DFT results

crystal  symmetry  case  lab value  functional  calculated energy gap [eV]
orthorhombic TiSi3C4  Amm2  biaxially strained by -2% in the (001) plane  -  mBEEF  1.72
triclinic CsNa2TiBr6  P1  -  -  HSE06  2.64
triclinic C16H15ClN2O2S  P-1  -  -  HSE06  4.11
monoclinic ordered Ga1.2Al0.8O3  C2/m  -  Ga1.2Al0.8O3 (alloy, ε): optical gap = 5.9 eV (direct transition extrapolation, mist CVD film, optical absorption Tauc plot)  HSE06  4.14
monoclinic In7Sn2Bi3  P2/m  -  -  r2SCAN+rVV10  0.00
monoclinic Mg2ZnCdTe4  Pm  biaxially strained by +2.4% in the (001) plane  -  HSE06  2.13
Ti2SnC MAX phase  P63/mmc  -  -  r²SCAN  0.00
triclinic Mn6TiO12  P-1  -  -  HSE06  1.86
tetragonal TaAuAl  I4mm  -  -  HSE06  0.00
tetragonal HfGeP  P4/nmm  -  -  r²SCAN  0.00
tetragonal silicon disulfide  I-42d  +1.12% [110]/[001] shear strain  -  GGA-PBEsol  2.90
monoclinic Na3FeS3  P2_1/c  -  -  HSE06  2.81